Q: What does r2SCAN+rVV10 shifted to the HSE06 gap give for triclinic Y$_7$C$_2$NI$_{12}$ (space group #2)?
A: The calculated optical absorption onset relative to E$_g$ is 1.17 eV, the lowest photon energy with direct absorption coefficient α$_{dir}$ ≥ 10 μm⁻¹ is 2.95 eV, the optical absorption coefficient for vertical transitions at a wavelength of 589 nm is 0.065 per μm and the ideal solar cell efficiency for a 0.5 μm thick absorber with direct absorption only is 4.8 %.

Task: estimate the r2SCAN+rVV10 shifted to the HSE06 gap result for monoclinic In$_4$MnZnS$_8$ (space group #8).
Answer: calculated optical absorption onset relative to E$_g$ 0.90 eV, lowest photon energy with direct absorption coefficient α$_{dir}$ ≥ 10 μm⁻¹ 3.27 eV, optical absorption coefficient for vertical transitions at a wavelength of 589 nm 0.079 per μm and ideal solar cell efficiency for a 0.5 μm thick absorber with direct absorption only 8.2 %

Q: What does r2SCAN+rVV10 shifted to the HSE06 gap give for triclinic C$_{34}$H$_{32}$CoN$_6$O$_6$ (space group #2)?
A: The calculated optical absorption onset relative to E$_g$ is 0.01 eV, the lowest photon energy with direct absorption coefficient α$_{dir}$ ≥ 10 μm⁻¹ is 4.11 eV, the optical absorption coefficient for vertical transitions at a wavelength of 589 nm is 0.00 per μm and the ideal solar cell efficiency for a 0.5 μm thick absorber with direct absorption only is 11.7 %.

Task: estimate the r2SCAN shifted to the HSE06 gap result for monoclinic Ir$_3$Nb$_2$MgSb$_3$ (space group #9).
Answer: calculated optical absorption onset relative to E$_g$ 0.51 eV, lowest photon energy with direct absorption coefficient α$_{dir}$ ≥ 10 μm⁻¹ 2.17 eV, optical absorption coefficient for vertical transitions at a wavelength of 589 nm 6.7 per μm and ideal solar cell efficiency for a 0.5 μm thick absorber with direct absorption only 20.6 %

Task: estimate the r2SCAN+rVV10 shifted to the HSE06 gap result for CuInGa4Te8 (space group P-42m).
Answer: calculated optical absorption onset relative to E$_g$ 0.19 eV, lowest photon energy with direct absorption coefficient α$_{dir}$ ≥ 10 μm⁻¹ 2.00 eV, optical absorption coefficient for vertical transitions at a wavelength of 589 nm 10 per μm and ideal solar cell efficiency for a 0.5 μm thick absorber with direct absorption only 27.3 %

Task: estimate the r2SCAN+rVV10 shifted to the HSE06 gap result for orthorhombic CuLa$_2$KSe$_4$ (space group #63).
Answer: calculated optical absorption onset relative to E$_g$ 0.51 eV, lowest photon energy with direct absorption coefficient α$_{dir}$ ≥ 10 μm⁻¹ 3.21 eV, optical absorption coefficient for vertical transitions at a wavelength of 589 nm 0.91 per μm and ideal solar cell efficiency for a 0.5 μm thick absorber with direct absorption only 12.8 %

Task: estimate the r2SCAN shifted to the HSE06 gap result for orthorhombic AuBaSF (space group #67).
Answer: calculated optical absorption onset relative to E$_g$ 0.04 eV, lowest photon energy with direct absorption coefficient α$_{dir}$ ≥ 10 μm⁻¹ 3.51 eV, optical absorption coefficient for vertical transitions at a wavelength of 589 nm 0.00 per μm and ideal solar cell efficiency for a 0.5 μm thick absorber with direct absorption only 14.0 %

Q: What does r2SCAN+rVV10 shifted to the HSE06 gap give for orthorhombic InScMnSe$_3$ (space group #63)?
A: The calculated optical absorption onset relative to E$_g$ is 0.32 eV, the lowest photon energy with direct absorption coefficient α$_{dir}$ ≥ 10 μm⁻¹ is 2.43 eV, the optical absorption coefficient for vertical transitions at a wavelength of 589 nm is 4.8 per μm and the ideal solar cell efficiency for a 0.5 μm thick absorber with direct absorption only is 18.8 %.

Task: estimate the r2SCAN+rVV10 shifted to the HSE06 gap result for monoclinic In$_3$SbSe$_6$ (space group #11).
Answer: calculated optical absorption onset relative to E$_g$ 0.27 eV, lowest photon energy with direct absorption coefficient α$_{dir}$ ≥ 10 μm⁻¹ 1.63 eV, optical absorption coefficient for vertical transitions at a wavelength of 589 nm 22 per μm and ideal solar cell efficiency for a 0.5 μm thick absorber with direct absorption only 25.4 %

Q: What does r2SCAN+U shifted to the HSE06 gap give for orthorhombic NbTi$_3$O$_8$ (space group #36)?
A: The calculated optical absorption onset relative to E$_g$ is 0.14 eV, the lowest photon energy with direct absorption coefficient α$_{dir}$ ≥ 10 μm⁻¹ is 1.15 eV, the optical absorption coefficient for vertical transitions at a wavelength of 589 nm is 11 per μm and the ideal solar cell efficiency for a 0.5 μm thick absorber with direct absorption only is 26.0 %.

Task: estimate the r2SCAN+rVV10 shifted to the HSE06 gap result for orthorhombic Ti$_2$N$_2$BrCl (space group #25).
Answer: calculated optical absorption onset relative to E$_g$ 0.00 eV, lowest photon energy with direct absorption coefficient α$_{dir}$ ≥ 10 μm⁻¹ 3.15 eV, optical absorption coefficient for vertical transitions at a wavelength of 589 nm 5.9 per μm and ideal solar cell efficiency for a 0.5 μm thick absorber with direct absorption only 30.4 %

Q: What does r2SCAN+rVV10 shifted to the HSE06 gap give for Rb5LiO2Te (space group P4/mmm)?
A: The calculated optical absorption onset relative to E$_g$ is 0.34 eV, the lowest photon energy with direct absorption coefficient α$_{dir}$ ≥ 10 μm⁻¹ is 3.34 eV, the optical absorption coefficient for vertical transitions at a wavelength of 589 nm is 0.017 per μm and the ideal solar cell efficiency for a 0.5 μm thick absorber with direct absorption only is 13.4 %.